According to r2SCAN+rVV10, calcium indium telluride (CaIn6Te10) (No. 5) has a number of 5s electrons per indium atom in filled states of 1.1, a centroid of the occupied In 5s PDOS (E_VBM = 0) of -5.93 eV, a number of 5p electrons per indium atom in filled states of 1.7, a number of 5s electrons per tellurium atom in filled states of 1.8, a centroid of the occupied Te 5s PDOS (E_VBM = 0) of -10.67 eV and a number of 5p electrons per tellurium atom in filled states of 4.4.

According to r2SCAN+rVV10, P4S3 (phosphorus sesquisulfide) (No. 62) has a number of 3p electrons per phosphorus atom in filled states of 3.1, a number of 3p electrons per sulfur atom in filled states of 4.3 and a centroid of the occupied S 3p PDOS (E_VBM = 0) of -2.95 eV.

According to r2SCAN, LiAsSe2 (No. 9) has a number of 4s electrons per arsenic atom in filled states of 1.8, a centroid of the occupied As 4s PDOS (E_VBM = 0) of -10.51 eV, a number of 4p electrons per arsenic atom in filled states of 2.9, a number of 4p electrons per selenium atom in filled states of 4.6 and a centroid of the occupied Se 4p PDOS (E_VBM = 0) of -2.29 eV.

At the r2SCAN level, BaBiO(BO3) (No. 62) shows a number of 2p electrons per boron atom in filled states of 1.0, a centroid of the occupied B 2p PDOS (E_VBM = 0) of -4.11 eV, a number of 2p electrons per oxygen atom in filled states of 5.0 and a centroid of the occupied O 2p PDOS (E_VBM = 0) of -2.11 eV.

According to r2SCAN, Zr2Mn3Ga (P63/mmc) has a number of 4p electrons per gallium atom in filled states of 2.9 and an occupied Ga 4p band center relative to the Fermi level of -2.68 eV.

According to r2SCAN, the Au-Sn compound Au7Sn (No. 12) has a number of 5d electrons per gold atom in filled states of 9.7, an occupied Au 5d band center relative to the Fermi level of -4.44 eV, a number of 5s electrons per tin atom in filled states of 1.7, an occupied Sn 5s band center relative to the Fermi level of -7.31 eV, a number of 5p electrons per tin atom in filled states of 2.8 and an occupied Sn 5p band center relative to the Fermi level of -4.39 eV.

According to r2SCAN, ordered YTe0.2S0.8 (No. 12) has a number of 4d electrons per yttrium atom in filled states of 2.2, a number of 5s electrons per tellurium atom in filled states of 1.6, an occupied Te 5s band center relative to the Fermi level of -12.94 eV, a number of 5p electrons per tellurium atom in filled states of 4.5, an occupied Te 5p band center relative to the Fermi level of -4.47 eV and a number of 3p electrons per sulfur atom in filled states of 4.6.

According to r2SCAN+rVV10, WTe2I (Pmmn) has a number of 5p electrons per iodine atom in filled states of 5.1 and an occupied I 5p band center relative to the Fermi level of -2.44 eV.

According to r2SCAN, the Ba-Mg-Al-Sn compound BaMgAl2Sn (No. 44) has a number of 5p electrons per tin atom in filled states of 3.5 and an occupied Sn 5p band center relative to the Fermi level of -2.62 eV.

At the r2SCAN level, neodymium cobalt boride (NdCo4B4) (No. 86) shows a number of 5d electrons per neodymium atom in filled states of 2.2, an occupied Nd 5d band center relative to the Fermi level of -3.70 eV, a number of 3d electrons per cobalt atom in filled states of 7.8, an occupied Co 3d band center relative to the Fermi level of -2.45 eV, a number of 2p electrons per boron atom in filled states of 2.6 and an occupied B 2p band center relative to the Fermi level of -4.40 eV.

According to r2SCAN+rVV10, GdAt2Cl (No. 12) has a number of 5d electrons per gadolinium atom in filled states of 1.7, a number of 4f electrons per gadolinium atom in filled states of 7.1, a centroid of the occupied Gd 4f PDOS (E_VBM = 0) of -4.99 eV, a number of 6p electrons per astatine atom in filled states of 5.2, a centroid of the occupied At 6p PDOS (E_VBM = 0) of -1.45 eV and a number of 3p electrons per chlorine atom in filled states of 5.4.

At the r2SCAN+rVV10 level, Cs8Au4Br3Cl (R-3m) shows a number of 5p electrons per cesium atom in filled states of 6.0, a centroid of the occupied Cs 5p PDOS (E_VBM = 0) of -7.37 eV, a number of 5d electrons per gold atom in filled states of 10, a centroid of the occupied Au 5d PDOS (E_VBM = 0) of -1.12 eV, a number of 4p electrons per bromine atom in filled states of 5.8 and a centroid of the occupied Br 4p PDOS (E_VBM = 0) of -1.46 eV.